[r2SCAN+rVV10] C₇H₁₆NPSi in P2₁/m, no. 11: cell volume per atom = 9.8 Å³/atom
[DFT-r2SCAN] Zr₀.₇₅Y₀.₂₅IrSi in Pnma, no. 62, random-alloy phase: formation energy = -1.17 eV/atom
[r2SCAN+U] Rb₃VOF₅ in I4mm, no. 107: net magnetization = 0.10 μB/atom
[DFT-PBEsol] cesium dichloroiodide (CsICl₂) in P6₃/mmc, no. 194 (remark: without LO-TO splitting): highest phonon wavenumber at q = 0 (without LO–TO splitting) = 281 1/cm